formula & space group & functional & remark & result \\
\hline
hexagonal Nb$_2$PtAl$_3$ & P6$_3$/mmc, No. 194 & r²SCAN & - & energy above the convex hull 0.0 meV per atom; atomization energy per atom 5.66 eV atom⁻¹; density of states at the Fermi level 0.22 per eV per atom; bare Sommerfeld coefficient 3.18 mJ/(mol K²); ρ$_{calc}$ 8.20 g/cm3; formation energy with SOC -0.767 eV atom⁻¹ \\
LaMg4Zn8 & I4/mmm & r²SCAN & - & energy above the convex hull 0.0 meV per atom; atomization energy per atom 1.97 eV atom⁻¹; density of states at the Fermi level 0.23 per eV per atom; bare Sommerfeld coefficient 7.2 mJ/(mol K²); ρ$_{calc}$ 5.52 g/cm3 \\
a-Si$_{15}$Ge$_{12}$Te$_{38}$Se$_{35}$ & - & r2SCAN+rVV10 & a learned potential made the glass & phonon entropy at 300 K 5.03 k_B per atom; zero-point vibrational energy 29.1 meV per atom \\
rhombohedral Ni$_2$Se$_3$ & R-3, No. 148 & PBEsol+DMFT & - & Sommerfeld coefficient 9.195 mJ/(mol K²) \\
rhombohedral BaRh$_2$IrGa$_4$ & R-3m, No. 166 & r²SCAN & - & energy above the convex hull 94 meV per atom; atomization energy per atom 4.52 eV atom⁻¹; density of states at the Fermi level 0.41 per eV per atom; bare Sommerfeld coefficient 7.84 mJ/(mol K²); ρ$_{calc}$ 8.98 g/cm3; formation energy with SOC -0.588 eV atom⁻¹ \\
rhombohedral TiSiC$_2$ & R3m, No. 160 & PET-OMAD-S (machine-learned potential) & - & third-law entropy at 298.15 K 50.80 J/(mol K) \\
amorphous Co73Nb16Fe6Si5 & - & r²SCAN & a learned potential made the glass; some cells are partly ordered & phonon entropy at 300 K 3.64 k_B per atom; zero-point vibrational energy 35.9 meV per atom \\
Ca2AuP & Fm-3m & r²SCAN & - & min. optical phonon freq. at Γ (imag. as negative) 85.06 cm-1; coefficient of linear expansion at 300 K averaged over the three principal axes 17.36 10⁻⁶/K; Grüneisen parameter at 300 K 1.757; heat capacity C$_p$ at 300 K 98.24 J/(mol K); third-law entropy at 298.15 K 158.48 J/(mol K) \\
monoclinic La$_2$CoSi$_2$ & C2/m, No. 12 & r²SCAN & - & energy above the convex hull 81 meV per atom; atomization energy per atom 5.01 eV atom⁻¹; density of states at the Fermi level 0.51 per eV per atom; bare Sommerfeld coefficient 6.00 mJ/(mol K²); ρ$_{calc}$ 5.88 g/cm3 \\
tetragonal Sc$_3$Au$_2$Zn & P4/mmm, No. 123 & r²SCAN & - & energy above the convex hull 9 meV per atom; atomization energy per atom 4.11 eV atom⁻¹; density of states at the Fermi level 0.62 per eV per atom; bare Sommerfeld coefficient 8.76 mJ/(mol K²); ρ$_{calc}$ 8.62 g/cm3; formation energy with SOC -0.734 eV atom⁻¹ \\
rhombohedral AuSn$_2$Sb & R3m, No. 160 & r2SCAN+rVV10 & - & energy above the convex hull 139 meV per atom; atomization energy per atom 3.34 eV atom⁻¹; density of states at the Fermi level 0.26 per eV per atom; bare Sommerfeld coefficient 2.44 mJ/(mol K²); ρ$_{calc}$ 7.30 g/cm3; formation energy with SOC 0.051 eV atom⁻¹ \\
hexagonal Tm$_5$Tl$_3$ & P6$_3$/mcm, No. 193 & r²SCAN & 4f levels left out & energy above the convex hull 2 meV per atom; density of states at the Fermi level 1.00 per eV per atom; bare Sommerfeld coefficient 18.80 mJ/(mol K²); ρ$_{calc}$ 11 g/cm3; formation energy with SOC -0.470 eV atom⁻¹ \\